First-principles data

## Zr4CN3 (space group C2/m)
PET-OMAD-S (machine-learned potential) results
unit cell volume: 192.4 Å³
number of formula units Z: 2
volume per atom: 12.02 Å³

## orthorhombic Al3 Ta1 Ti2 (space group Pmmm, orthorhombic)
HSE06 results
unit cell volume: 97.17 Å³
number of atoms in the cell: 6

## rhombohedral O9 Rh2 Sr3 (space group R-3c, rhombohedral)
r2SCAN results
unit cell volume (hexagonal axes): 1071 Å³
number of formula units Z: 6

## orthorhombic C2 N4 Zr1 (space group Pnnm, orthorhombic)
r2SCAN+rVV10 results
unit cell volume: 204.1 Å³
number of atoms in the cell: 14

## monoclinic Na1 S1 Sb1 (space group P21/m, monoclinic)
r2SCAN results
unit cell volume (Z = 2): 172.5 Å³
volume per atom: 28.76 Å³

## ZnBe4S5 (space group P3m1)
HSE06 results
unit cell volume: 153.7 Å³
number of formula units Z: 1

## Fe2AlSe2 (space group I4/mmm)
revTPSS results
unit cell volume (Z = 2): 172.2 Å³

## Zn2Hg2SSe3 (space group P-421m)
PBEsol results
unit cell volume: 394.4 Å³
number of formula units Z: 2
volume per atom: 24.65 Å³

## antifluorite dilithium telluride
r2SCAN+D3(BJ) results
unit cell volume: 269.4 Å³
number of atoms in the cell: 12

## trigonal Br2 C2 Cd1 (space group P-3m1, trigonal)
vdW-DF-cx results
unit cell volume (15 atoms): 333.9 Å³

## tetragonal Co2 Ge2 Y1 (space group I4/mmm, tetragonal)
PBE results
unit cell volume: 158.7 Å³
number of formula units Z: 2
volume per atom: 15.87 Å³

## monoclinic F6 Ge10 Se17 (space group C2, monoclinic)
r2SCAN+rVV10 results
unit cell volume: 1710 Å³
number of atoms in the cell: 66

## orthorhombic Br5 Cd1 Cs2 Li1 (space group Cmc21, orthorhombic)
r2SCAN+rVV10 results
unit cell volume: 1253 Å³
number of formula units Z: 4

## CsCl-type PdLi
LDA results
unit cell volume: 24.20 Å³
number of formula units Z: 1

## CsBiS2 (space group R3m)
TM results
unit cell volume (hexagonal axes, Z = 3): 360.4 Å³

## rhombohedral Cr3 Si4 V1 (space group R3, rhombohedral)
PBEsol results
unit cell volume (hexagonal axes): 289.0 Å³
number of atoms in the cell: 24
volume per atom: 12.04 Å³